With r2SCAN, we obtain for Cu5Si2 (space group P-42c, tetragonal) a mass per unit volume of 7.22 g/cc, an E_hull (compound itself excluded from the hull) of 60 meV atom⁻¹, an atomisation energy per atom of 4.13 eV atom⁻¹ and a DOS(E_F) of 0.28 per eV per atom. Calculations on MgZn4Co6O16 (space group Cm, monoclinic) with r2SCAN+U yield a Zn 3d electron count per atom (filled states) of 9.9, an occupied Zn 3d band center relative to the valence band maximum of -4.86 eV, a Co 3d electron count per atom (filled states) of 7.0, an occupied Co 3d band center relative to the valence band maximum of -3.16 eV, an O 2p electron count per atom (filled states) of 5.0 and an occupied O 2p band center relative to the valence band maximum of -3.45 eV. Calculations on HfRu2Al10 (space group Cmcm) with r2SCAN yield an unscreened Drude plasma frequency ħω_p of 1.96 eV, a minimum unscreened plasma energy over polarizations of 1.85 eV, a ħω of the lowest plasmon of 17.97 eV, a solar absorptance α_s (opaque) of 43 %, a visible light transmittance of a 10 nm film of 18 % and a hyperbolic bandwidth of 0.00 eV. With r2SCAN, we obtain for WMo3B4 (space group Amm2) (remark: metallic, and in good metals electrons carry most of the heat) a ratio of bulk modulus to shear modulus of 1.60, a compressional wave velocity of 7.68 km s⁻¹, a transverse wave speed c_T of 4.48 km s⁻¹, a mean sound velocity v_m of 4.97 km s⁻¹, a Debye temperature of 680 K and a glass limit of κ_lat of 2.0 W/m·K. With r2SCAN+rVV10, we obtain for KMgF3(110) [Pm-3m] on InN(11-20) [P6_3mc], coincidence cell 2 a work of separation per unit area of 1.00 J/m2, a shortest nearest-neighbour distance across the interface of 2.13 Å and an interfacial dipole energy of -0.310 eV. Calculations on Ba3Mn2HfO9 (space group P63/mmc) with r2SCAN+U yield an enthalpy of formation of -2.96 eV atom⁻¹. With HSE06 + SOC, we obtain for p-type transport in kalsilite (KAlSiO4) (space group P6_3, hexagonal) a S (900 K, doping 1e+18 cm⁻³) of 829 μV/K, a S (900 K, doping 1e+19 cm⁻³) of 630 μV/K, a S (900 K, doping 1e+20 cm⁻³) of 432 μV/K and a S (900 K, doping 1e+21 cm⁻³) of 234 μV/K. Calculations on Tl4TiO4 (space group C2/m, monoclinic) with r2SCAN yield a mass per unit volume of 6.84 g/cc, an E_hull (compound itself excluded from the hull) of 22 meV atom⁻¹ and an atomisation energy per atom of 4.29 eV atom⁻¹.